formula & symmetry & functional & result \\
\hline
ScIr3B2 & P6/mmm & OFR2 & conventional cell volume 77.09 Å³; number of atoms in the cell 6 \\
Ba35HgO36 & P3m1 & r2SCAN & cell volume (Z = 1) 1475 Å³; volume per atom 20.49 Å³ \\
Au$_3$SrGe & I4mm, #107 & r2SCAN & volume of the conventional unit cell (Z = 2) 222.8 Å³ \\
TiZr$_3$B$_8$ & Pmmm, #47 & r2SCAN & volume of the conventional unit cell 118.7 Å³; number of formula units Z 1 \\
In$_2$GeTe$_4$ & P$\bar{1}$, #2 & r2SCAN+rVV10 & unit cell volume 462.0 Å³; number of formula units Z 2 \\
Y16AlSi11 & P-4 & r2SCAN & unit cell volume (Z = 1) 685.7 Å³ \\
Co2MnGe & Fm-3m & r2SCAN & unit cell volume (Z = 4) 183.8 Å³; volume per atom 11.49 Å³ \\
β-plumbous fluoride & - & LDA & cell volume (Z = 4) 195.7 Å³; volume per atom 16.31 Å³ \\
SnCuAc & P6$_3$/mmc, #194 & r2SCAN & cell volume V 164.3 Å³; number of formula units Z 2; volume per atom 27.39 Å³ \\
Ga$_2$InCd$_3$Sb$_3$S$_3$ & Cm, #8 & MACE-MPA-0 (machine-learned potential) & unit cell volume 698.2 Å³; number of formula units Z 2; volume per atom 29.09 Å³ \\
zirconium(IV) silicate & F$\bar{4}$3m, #216 & LAK & volume of the conventional unit cell (24 atoms) 562.6 Å³ \\
orthorhombic CoLa$_2$O$_4$ & Cmce, #64 & r2SCAN & cell volume (28 atoms) 385.8 Å³ \\
Pb$_2$SnCa & P4/mmm, #123 & PBEsol & unit-cell volume (4 atoms) 111.2 Å³ \\
indium tribromide & C2/m, #12 & HSE06+D3 & cell volume V (16 atoms) 522.4 Å³ \\
CuAuCsTe$_2$ & Cmme, #67 & MACE-MPA-0 (machine-learned potential) & unit cell volume 704.1 Å³; number of atoms in the cell 20 \\
InIr$_7$ & Fm$\bar{3}$m, #225 & PBEsol & volume of the conventional unit cell (Z = 4) 466.2 Å³ \\
In$_4$Au$_4$Mg$_3$ & Immm, #71 & r2SCAN & cell volume V 455.0 Å³; number of atoms in the cell 22 \\
SnIrZr & P$\bar{6}$2c, #190 & optB88-vdW & cell volume V 349.9 Å³; number of atoms in the cell 18; volume per atom 19.44 Å³ \\
IrTi$_3$Ta$_2$ & R$\bar{3}$m, #166 & SevenNet-0 (machine-learned potential) & unit cell volume (hexagonal axes, 18 atoms) 308.4 Å³ \\
Ta$_2$Nb & P$\bar{3}$m1, #164 & PBEsol & unit-cell volume (3 atoms) 52.85 Å³ \\
cubic caesium lead bromide & - & r2SCAN & cell volume (5 atoms) 210.0 Å³ \\
B$_2$AsSb & P$\bar{4}$m2, #115 & PBE & cell volume 64.15 Å³; number of formula units Z 1; volume per atom 16.04 Å³ \\
CClN & I4mm & vdW-DF3-opt1 & cell volume (6 atoms) 131.3 Å³ \\
Mg$_5$CaSe$_6$ & C2/m, #12 & PBEsol & cell volume V 505.9 Å³; number of atoms in the cell 24 \\
CuCaOTe & P4/nmm, #129 & PBEsol & cell volume V 176.9 Å³; number of atoms in the cell 8 \\
Ba2GaNbO6 & Fm-3m & r2SCAN & unit cell volume 524.4 Å³; number of atoms in the cell 40 \\
Mo$_2$TaHfZr$_4$C$_8$ & C2/m, #12 & PBEsol & volume of the unit cell 373.4 Å³; number of atoms in the cell 32 \\
Al$_2$B$_2$N$_3$As & P3m1, #156 & PBEsol & cell volume V (Z = 1) 82.18 Å³ \\
BiGaSr$_3$Ba$_3$O$_2$ & P$\bar{4}$m2, #115 & SevenNet-l3i5 (machine-learned potential) & unit cell volume (10 atoms) 313.7 Å³ \\
osmium monosilicide & F$\bar{4}$3m, #216 & HSE06+D3 & unit cell volume (8 atoms) 145.1 Å³ \\
lithium cobalt orthosilicate & P1, #1 & r2SCAN+U & volume of the conventional unit cell (Z = 2) 163.2 Å³ \\
GeN & Pnnm, #58 & PBEsol & unit-cell volume (Z = 4) 117.2 Å³; volume per atom 14.65 Å³ \\